Calculations on Pt7Sn3Se12 (Pm) with r²SCAN with spin-orbit coupling yield a spin splitting at the top of the valence band with the r2SCAN meta-GGA of 29 meV, a r2SCAN spin splitting at the conduction band minimum of 1 meV and a ΔE_valley (VBM, r2SCAN) of 0.000 meV.